First-principles data

Crystal	Space group	System	Method	Remark	Result
Cs₃BiSe₃	P2₁3, #198	-	r²SCAN+rVV10	-	bulk elastic modulus 12 GPa
Ba₂AlSiP	P1̄, #2	point defect v_Ba× (14-fold site), 30-atom supercell, referenced to the pure elements	PBEsol	-	formation enthalpy 3.9 eV
trigonal K₁.₅Na₀.₅CrO₄	-	-	r²SCAN	-	electron DOS effective mass 14 m0; electron effective density of states (Nc) at 300 K 1.3e+21 cm^-3; energy distance from the lowest conduction band to the next 0.00 eV; valence-band hole effective mass 5.5 m0; m*_DOS,h 16 m0; Nv at 300 K 1.6e+21 cm^-3
Bi₂S₃O₁₂	C2/c, #15	point defect Ag_Bi, 1 of 4 replaced	SevenNet-l3i5+D3(BJ) (machine-learned potential)	-	substitution energy E_sub 4.8 eV
SrPH	P21/m	-	r²SCAN	-	E_above_hull 0.0 meV/atom; cohesive energy 3.41 eV per atom; theoretical density 3.16 g/cm³
Ca4Ni3C5	C2/m	-	r²SCAN + SOC	The undoped crystal's own electrons and holes change the coefficient by 10 μV/K or more up to 10²¹ per cm³ at 300 K, up to 10²¹ at 600 K and up to 10²¹ at 900 K, and the second set's often at heavier doping and lower temperature too. Those values, of which some even have their sign reversed, hang on the overlap, and on giving electrons and holes the same relaxation time. r2SCAN can close a real gap. HSE06 gives these bands no gap	undoped electrical conductivity normalised by relaxation time τ (third principal axis, 300 K) 19 ×10¹⁸ per Ω m s; undoped electrical conductivity normalised by relaxation time τ (third principal axis, 600 K) 19 ×10¹⁸ per Ω m s; undoped electrical conductivity normalised by relaxation time τ (third principal axis, 900 K) 20 ×10¹⁸ per Ω m s
FeBi2	I4/mcm	spins up-up-down-down	r²SCAN	doubtful	relative energy ΔE (FM start = 0) 61.62 meV per Fe atom
Hf₃MoC₂Si₂	P3m1, #156	-	HISS	-	density of states within about 0.2 eV of the Fermi energy 0.251 states/eV per atom